Crystal	Space group	Theory	net spin moment [μB/atom]
Ag₂Ni(BO₃)₂	C2/m	r2SCAN+U	0.0